Calculated properties

| Formula | Symmetry | System | Theory | Result |
|---|---|---|---|---|
| Mg12In3Sn | P4/mmm | - | r²SCAN | unscreened Drude ħω_p 7.01 eV; minimum unscreened plasma energy over polarizations 6.59 eV; lowest plasmon energy 11.65 eV; −ε1/ε2 at 633 nm 1.2; solar absorptance at zero transmittance 19 %; visible light transmittance of a 10 nm film 17 % |
| ScCoAs | Pnma | - | r2SCAN+SOC | spin-only saturation magnetization μ₀M_s 0.25 T |
| Ca2FePdH6 | C2/m | - | r²SCAN | average volume per atom 10.6 Å³/atom |
| Ti2TaSiGe5 | C2 | - | r²SCAN | mean density of states in a window of roughly ±0.2 eV centred on EF 0.304 states/eV per atom |
| B3AlP3Sb | Cm | - | SevenNet-l3i5 (machine-learned potential) | wavenumber of the lowest-lying optical phonon at the Brillouin zone centre (negative if imaginary) 123.6 cm^-1 |
| Sc2TeS | R3m | - | r²SCAN | D(EF) 0.12 per eV per atom |
| corundum (aluminum(III) oxide) | - | H_i–Si_Al | HSE | magnetic moment (q = +2) 0 Bohr magnetons; magnetic moment (q = 0) 0 Bohr magnetons; magnetic moment (q = -1) 1 Bohr magnetons |
| LiAm(CO3)2 | C2/c | - | r²SCAN | energy above hull (E_hull) 0.0 meV atom⁻¹; cohesive energy 5.78 eV atom⁻¹; mass density 5.66 g cm⁻³; heat of formation with spin-orbit effects included -2.177 eV atom⁻¹ |